Calculated properties

Formula, Space group, Method, Result
La2PtO4, Cmce, DFT (r2SCAN), magnetic moment 0.00 μB per formula unit
CrAuS₂, No. 166, mBEEF, magnetic moment per formula unit 0.00 μB